DFT results

Compound; Space group; Functional; Result
MgMnGe; P4/nmm; r2SCAN meta-GGA; "unit-cell volume (6 atoms) 105.2 Å³; volume per atom 17.54 Å³"
MgAgCl3; No. 148; DFT-LDA; "unit-cell volume (hexagonal axes) 614.3 Å³; number of formula units Z 6"
ordered Sn0.375Si0.125Ge0.5; No. 146; DFT (PBE); unit cell volume (hexagonal axes, 24 atoms) 602.5 Å³
RbCdYBr5Cl; No. 1; r2SCAN meta-GGA; "unit cell volume 333.6 Å³; number of atoms in the cell 9"
ErPdO2; No. 166; SevenNet-0 (machine-learned potential); "unit-cell volume (hexagonal axes, Z = 3) 193.8 Å³; volume per atom 16.15 Å³"
Ca2In; No. 62; r2SCAN meta-GGA; volume of the unit cell (12 atoms) 385.2 Å³
PtNiSi2; No. 26; PET-OMat-S (machine-learned potential); "unit cell volume (8 atoms) 109.6 Å³; volume per atom 13.70 Å³"
scheelite-type KRuO4; -; r2SCAN meta-GGA; "cell volume V 402.7 Å³; number of formula units Z 4"
ReAu3Cu; No. 15; DFT (PBEsol); "unit cell volume (20 atoms) 310.9 Å³; volume per atom 15.55 Å³"
MoFe3B4; No. 9; MACE-MPA-0 (machine-learned potential); "conventional cell volume (32 atoms) 272.1 Å³; volume per atom 8.502 Å³"
MoRh; No. 166; PET-OMat-S (machine-learned potential); volume of the unit cell (hexagonal axes, Z = 3) 89.00 Å³
Fe2SiGe; P4/mmm; r2SCAN meta-GGA; "volume of the conventional unit cell 43.63 Å³; number of atoms in the cell 4"
KLi2As; No. 59; DFT (PBE); "unit cell volume 190.1 Å³; number of formula units Z 2"
ZrGeO4; I41/amd; DFT (PBEsol); "unit cell volume 281.8 Å³; number of atoms in the cell 24"
KBr2; C2/m; r2SCAN meta-GGA; "unit cell volume 466.3 Å³; number of formula units Z 4; volume per atom 38.86 Å³"
BaSrInAsO6; F-43m; DFT-LDA; "unit cell volume 495.1 Å³; number of atoms in the cell 40"
W4ReMo3Sn4; No. 38; HSE06 hybrid DFT; unit cell volume (24 atoms) 439.6 Å³
Mo12NiAl3; No. 47; r2SCAN meta-GGA; cell volume V (Z = 1) 239.0 Å³
Pd2MnSn; Fm-3m; r2SCAN meta-GGA; "volume of the conventional unit cell 260.8 Å³; number of atoms in the cell 16"
Na2Y2Mn3O10; No. 139; PBE+U; "volume of the unit cell (Z = 2) 390.3 Å³; volume per atom 11.48 Å³"
SbAlPAs; P3m1; DFT (PBEsol); unit-cell volume (Z = 1) 106.9 Å³
CdZn4O5; No. 36; r2SCAN meta-GGA; "cell volume V 502.4 Å³; number of formula units Z 4"
CdMnSb2; No. 129; DFT (PBEsol); "unit cell volume (Z = 2) 179.9 Å³; volume per atom 22.48 Å³"
SrRhAl4Si2; No. 123; DFT (PBEsol); "volume of the conventional unit cell 144.8 Å³; number of formula units Z 1"
Sr2HfTiO6; No. 87; PET-OMat-S (machine-learned potential); "cell volume V 261.1 Å³; number of formula units Z 2"
Be3CdTe4; No. 215; DFT (PBEsol); "volume of the conventional unit cell 199.6 Å³; number of atoms in the cell 8; volume per atom 24.95 Å³"
SrCu2Ga; No. 12; HISS; "volume of the conventional unit cell 170.1 Å³; number of atoms in the cell 8"
YSe2; No. 2; DFT (PBEsol); "volume of the conventional unit cell 153.6 Å³; number of formula units Z 2"
Rh3Bi2S2; C2/m; r2SCAN meta-GGA; "unit cell volume 562.2 Å³; number of formula units Z 4"
GeS2; Ibam; r2SCAN+rVV10; unit-cell volume (Z = 4) 305.7 Å³
SrLa2MgRh; No. 123; r2SCAN meta-GGA; "conventional cell volume (Z = 1) 169.8 Å³; volume per atom 33.95 Å³"
RbCd4P2Sb; No. 166; r2SCAN meta-GGA; "unit-cell volume (hexagonal axes, 24 atoms) 661.1 Å³; volume per atom 27.54 Å³"